According to r2SCAN meta-GGA, LiHgAsO4 (Cmcm) has a unit cell volume of 358.1 Å³ and a number of atoms in the cell of 28. According to DFT (PBEsol), PtRh₅Al₆ (Cmmm, #65) has a conventional cell volume of 320.1 Å³ and a number of formula units Z of 2.